{"compound": "YTe (yttrium monotelluride)", "space_group": "P-6m2", "method": "PET-OMAD-S (machine-learned potential)", "volume of the unit cell (Z = 1) [Å³]": 56.57}
{"compound": "PtNiGeSi", "space_group": "Pm", "method": "SevenNet-0 (machine-learned potential)", "volume of the unit cell (8 atoms) [Å³]": 116.2, "volume per atom [Å³]": 14.52}